BaSr2Hf6N9 in P-3m1 / r²SCAN, for the best-conducting or the mean polarisation / lowest plasmon energy for the electric field along the most conductive direction or averaged over directions: 1.88 eV
K3NaP2O6F2 in P-3m1 / r2SCAN meta-GGA / electron polaron coupling constant α: 4.02 / polaronic binding energy of a conduction electron: 172 meV / electron polaron effective mass: 1.4 mₑ / dimensionless Fröhlich hole–phonon coupling constant: 10.3 / average LO phonon energy: 40 meV
C5H6OS in P2_1/c / r²SCAN+rVV10 / cell volume per atom: 10.1 Å3/atom
Ca4GdO(BO3)3 in Cm / revPBE / orientation-averaged shear modulus G: 40.6 GPa / polycrystalline elastic modulus E: 106 GPa / ν_iso: 0.301 / C11: 149 GPa / C12: 55.0 GPa / C13: 64.2 GPa
NbRhPd2 in I4/mmm / r2SCAN meta-GGA / ⟨ε_2^inter⟩ (800–2500 nm): 37
stillwellite (CeSiBO5) in P3_1 / r²SCAN+U and HSE06 / highest polar LO phonon frequency: 1146 cm⁻¹
BaReH9 in P6_3/mmc / r2SCAN meta-GGA / rms vibrational amplitude of barium along a single axis at T = 0 K: 0.042 Å / rms vibrational amplitude of rhenium along a single axis at T = 0 K: 0.036 Å / rms vibrational amplitude of hydrogen along a single axis at T = 0 K: 0.151 Å
Zr3Pd4P4 in I-42m / r2SCAN meta-GGA / mass per unit volume: 7.167 g/cm³ / mean nearest-neighbour distance: 2.498 Å / unit-cell edge length a: 5.753 Å / c: 11.53 Å / average distance from the P site to its 4 nearest neighbors: 2.501 Å